Calculated properties

GeLi$_2$O$_3$ (Cmc2$_1$, No. 36), positive charge carriers (holes) by HSE06 with spin–orbit coupling => Seebeck coefficient (1e+18 cm⁻³ doping, 600 K) 854 uV/K, Seebeck coefficient (1e+19 cm⁻³ doping, 600 K) 655 uV/K, Seebeck coefficient (1e+20 cm⁻³ doping, 600 K) 457 uV/K, Seebeck coefficient (1e+21 cm⁻³ doping, 600 K) 262 uV/K
Cu6Zn3Sn3Se4S8 (Cm), interstitial H, in the growth that favours it most by r²SCAN with HSE06 band edges => ΔE$_f$(q = +1) with the Fermi energy at the VBM 0.98 eV, ΔE$_f$(q = 0) with the Fermi energy at the VBM 1.89 eV, ΔE$_f$(q = -1) with the Fermi energy at the VBM 2.81 eV
Al$_4$Ga$_4$Se$_7$Te (P3m1, No. 156), -2% uniaxial strain along [11-20] by r²SCAN+D3(BJ) => elastic strain energy 3.036 meV atom⁻¹, axial stress under uniaxial loading (tensile positive) -1.946 GPa
Mn$_8$NbTi$_3$ (P3m1, No. 156) by r2SCAN meta-GGA => Ti 3d PDOS at E$_F$ (states/eV/Ti atom) 0.58, Nb 4d PDOS at E$_F$ (states/eV/Nb atom) 0.72, Mn 3d PDOS at E$_F$ (states/eV/Mn atom) 0.34
Ba$_2$Fe$_2$O$_{13}$Ti$_4$ (C2/m, No. 12) by r²SCAN+U => constant-volume specific heat (Cv, 298 K) 0.514 J/g·K
CoFe$_2$Mn (I4/mmm, No. 139) by r2SCAN meta-GGA => net magnetization 0.7 μB/atom
In$_{11}$Sr$_3$ (Immm, No. 71) by r2SCAN meta-GGA => highest phonon energy ħω_max 20 meV
CuF$_6$Sn (0 1 0) (P-1, No. 2), terminated by F over 2 F, from the bulk band edges by HSE06 hybrid DFT => surface IP 10.5 eV